Simulation summary

With derived from r2SCAN and from the RPA on formation and cohesion (on r2SCAN's orbitals), we obtain for orthorhombic NiGe [Pnma] a RPA correction to the DFT formation energy of 0.023 eV atom⁻¹.